With GGA-PBEsol, we obtain for GaPtZr (P-62m, #189) a cell volume (9 atoms) of 155.0 Å³.
With LDA, we obtain for SnSO3 (P21/m, #11) a cell volume V (10 atoms) of 133.5 Å³ and a volume per atom of 13.35 Å³.
With r²SCAN, we obtain for Os5W2SiB2 (P4/mbm, #127) a unit cell volume of 248.4 Å³, a number of atoms in the cell of 20 and a volume per atom of 12.42 Å³.
With r²SCAN, we obtain for Cd5BeS4Se2 (Cm, #8) a unit cell volume of 586.2 Å³ and a number of formula units Z of 2.
Calculations on zinc-blende GaP (F-43m) with r²SCAN+D3(BJ) yield a volume of the conventional unit cell (8 atoms) of 162.4 Å³.
With GGA-PBEsol, we obtain for VNbN2 (Pmm2, #25) a unit cell volume of 38.19 Å³ and a number of atoms in the cell of 4.
Calculations on CsNaHgO2 (I4mm) with SevenNet-l3i5+D3(BJ) (machine-learned potential) yield a unit cell volume of 238.9 Å³, a number of atoms in the cell of 10 and a volume per atom of 23.89 Å³.
Calculations on rock-salt silver chloride (Fm-3m, #225) with PET-OMat-S (machine-learned potential) yield a volume of the unit cell (8 atoms) of 175.9 Å³.
With PET-MAD-S 1.6+D3(BJ) (machine-learned potential), we obtain for C28H24N2O4S4 (P-1, #2) a volume of the unit cell (Z = 1) of 632.0 Å³.
With GGA-PBEsol, we obtain for La3AlO (Pm-3m) a volume of the unit cell of 122.8 Å³, a number of formula units Z of 1 and a volume per atom of 24.55 Å³.
With r²SCAN, we obtain for SnCd2SiP4 (I-42m, #121) a volume of the unit cell (16 atoms) of 372.0 Å³.
Calculations on RhCuTeSe3 (Pm, #6) with r²SCAN yield a unit cell volume of 124.3 Å³ and a number of atoms in the cell of 6.
With PET-OMAD-S+D3(BJ) (machine-learned potential), we obtain for InBrCl2 (P1, #1) a cell volume V of 212.0 Å³, a number of atoms in the cell of 8 and a volume per atom of 26.50 Å³.
Calculations on rhombohedral Sb (R-3m) with GGA-PBEsol yield a conventional cell volume (hexagonal axes, 6 atoms) of 179.2 Å³.
With TPSS, we obtain for cubic spinel germanium nitride a unit cell volume of 579.1 Å³, a number of atoms in the cell of 56 and a volume per atom of 10.34 Å³.
With r²SCAN, we obtain for Ni4Fe (I4/m, #87) a conventional cell volume (Z = 2) of 107.6 Å³ and a volume per atom of 10.76 Å³.
Calculations on Mn4Te3Se (I-42m, #121) with r²SCAN yield a cell volume V of 473.9 Å³, a number of formula units Z of 2 and a volume per atom of 29.62 Å³.
With rev-vdW-DF2, we obtain for Sn2BaAs2 (R-3m, #166) a volume of the conventional unit cell (hexagonal axes, Z = 3) of 446.7 Å³.
Calculations on Cr3S4-type tricobalt tetraselenide with LDA yield a cell volume V of 215.7 Å³ and a number of atoms in the cell of 14.
With r²SCAN, we obtain for Cd2CaC3N6 (C2/m, #12) a volume of the conventional unit cell of 328.2 Å³ and a number of atoms in the cell of 24.
With GGA-PBEsol, we obtain for WZ aluminum arsenide a cell volume V (4 atoms) of 91.84 Å³ and a volume per atom of 22.96 Å³.
Calculations on NiSi3P4 (I-42m, #121) with MACE-MPA-0 (machine-learned potential) yield a unit cell volume (16 atoms) of 277.6 Å³.
With rev-vdW-DF2, we obtain for SnSeO (P3m1, #156) a unit cell volume of 219.2 Å³, a number of formula units Z of 4 and a volume per atom of 18.27 Å³.
With mBEEF, we obtain for CdMgCs2Br6 (Fm-3m, #225) a unit cell volume of 1345 Å³ and a number of formula units Z of 4.
With SG4, we obtain for Bi5As3Te6 (Pm, #6) a cell volume of 421.8 Å³ and a number of formula units Z of 1.
Calculations on Ni5AsSe2 (I4/mmm, #139) with r²SCAN+rVV10 yield a unit cell volume (16 atoms) of 230.2 Å³.
Calculations on Sn2GePb2 (R-3m, #166) with HSE yield a unit-cell volume (hexagonal axes) of 1053 Å³ and a number of formula units Z of 6.
Calculations on Al2Hf3ZrC2 (P3m1, #156) with GGA-PBEsol yield a unit cell volume of 131.6 Å³, a number of formula units Z of 1 and a volume per atom of 16.46 Å³.
Calculations on Al3PdSr2 (P-6m2, #187) with GGA-PBEsol yield a unit cell volume (Z = 1) of 153.9 Å³ and a volume per atom of 25.65 Å³.
With rVV10, we obtain for C18H4Cl4As4S4 (P-1, #2) a cell volume (Z = 1) of 539.4 Å³ and a volume per atom of 15.87 Å³.
Calculations on tetragonal zircon bismuth vanadate with GGA-PBEsol yield a volume of the conventional unit cell of 342.0 Å³, a number of atoms in the cell of 24 and a volume per atom of 14.25 Å³.
Calculations on Ni5PtPdCo2 (P1, #1) with r²SCAN yield a cell volume (9 atoms) of 105.7 Å³.